Ta14NbMo (space group Cmmm) by r²SCAN → density of states at the Fermi level 1.13 per eV per atom
trigonal Mn2S3 (space group P-31c) by r²SCAN → density of states at the Fermi level 0.41 per eV per atom